[DFT-PBEsol] O'3-NaNiO2 (C2/m): cell volume (Z = 2) = 78.24 Å³
[PET-OMat-S (machine-learned potential)] InGa3As4 (Amm2, No. 38): cell volume = 404.7 Å³, number of formula units Z = 2
[DFT-PBEsol] In4AsSb3 (I-42m, No. 121): cell volume = 526.7 Å³, number of formula units Z = 2, volume per atom = 32.92 Å³
[SevenNet-0+D3(BJ) (machine-learned potential)] As2OSe2 (C2/m, No. 12): cell volume (20 atoms) = 417.8 Å³
[SevenNet-0 (machine-learned potential)] LaScPd2InGa (Cm, No. 8): cell volume = 260.2 Å³, number of formula units Z = 2
[PBE+D3(BJ)] Pt5SSe5Te4 (P3m1): cell volume (15 atoms) = 316.9 Å³
[DFT-r2SCAN] Co3Ir8Ge4 (P4/mmm, No. 123): cell volume = 208.0 Å³, number of formula units Z = 1
[r2SCAN+U] iron(III) sulfate fluoride (C2/c, No. 15): cell volume (Z = 4) = 331.8 Å³